formula	space group	functional	higher doping limit [eV]
β-CuSCN	R3m	the study of doping limits (r2SCAN, against HSE06's band edges)	2.18